## RbK3S2 [P-4m2]
HSE results
conventional cell volume: 212.6 Å³
number of formula units Z: 1

## Zn2Si [Fm-3m]
r²SCAN results
conventional cell volume: 199.3 Å³
number of atoms in the cell: 12

## ordered Si0.875Ge0.125 [P-43m]
WC results
conventional cell volume: 165.7 Å³
number of atoms in the cell: 8
volume per atom: 20.71 Å³

## PtAgCuAl [Pmmm]
PET-OMat-S (machine-learned potential) results
conventional cell volume (Z = 1): 58.99 Å³

## PrSiP3 [Pna21]
r²SCAN results
conventional cell volume (Z = 8): 864.4 Å³

## YInCu2Te4 [P2/m]
AM05 results
conventional cell volume: 216.9 Å³
number of atoms in the cell: 8
volume per atom: 27.12 Å³

## Cd2ZnS2Te [Imm2]
LDA results
conventional cell volume: 294.8 Å³
number of atoms in the cell: 12

## ordered Ge0.6Sn0.4Se0.4Te0.6 [C2/m]
r²SCAN results
conventional cell volume: 544.3 Å³
number of atoms in the cell: 20

## Ir2Sb [Fd-3m]
GGA-PBE results
conventional cell volume: 434.9 Å³
number of formula units Z: 8

## BaNd2ZnO5 [I4/mcm]
r2SCAN+D4 results
conventional cell volume (36 atoms): 526.3 Å³
volume per atom: 14.62 Å³

## CdSnTe2 [R-3m]
rSCAN results
conventional cell volume (hexagonal axes): 361.3 Å³
number of formula units Z: 3
volume per atom: 30.11 Å³

## Zn3Ga [P63/mmc]
GGA-PBEsol results
conventional cell volume: 121.0 Å³
number of atoms in the cell: 8

## GdRh2Si2 [I4/mmm]
r2SCAN+rVV10 results
conventional cell volume: 162.9 Å³
number of formula units Z: 2

## Pd3Bi2Te2 [C2/m]
r²SCAN results
conventional cell volume (Z = 4): 674.8 Å³

## Be2TeS [I-42d]
r²SCAN results
conventional cell volume: 291.0 Å³
number of formula units Z: 4
volume per atom: 18.19 Å³

## CaAg2Zn2 [I4/mmm]
SG4 results
conventional cell volume: 195.3 Å³
number of formula units Z: 2

## Y4Co2Sn5 [C2/m]
r²SCAN results
conventional cell volume: 509.9 Å³
number of atoms in the cell: 22
volume per atom: 23.18 Å³

## SrCd3C4N8 [R-3m]
GGA-PBEsol results
conventional cell volume (hexagonal axes, Z = 3): 667.0 Å³

## GeZrO3 [Amm2]
r²SCAN results
conventional cell volume (10 atoms): 141.8 Å³

## Ge2Sn3Si3 [R3m]
GFN1-xTB (tight binding) results
conventional cell volume (hexagonal axes): 634.8 Å³
number of formula units Z: 3

## Ga4Br7 [R-3m]
r²SCAN results
conventional cell volume (hexagonal axes, 66 atoms): 2110 Å³

## zinc silicon nitride [R3m]
PET-OMAD-S (machine-learned potential) results
conventional cell volume (hexagonal axes, Z = 3): 125.6 Å³

## CdMnS2 [R3m]
GGA-PBEsol results
remark: not the ground state
conventional cell volume (hexagonal axes): 274.9 Å³
number of atoms in the cell: 12

## MgPd3As [C2/m]
r2SCAN+rVV10 results
conventional cell volume (Z = 4): 308.0 Å³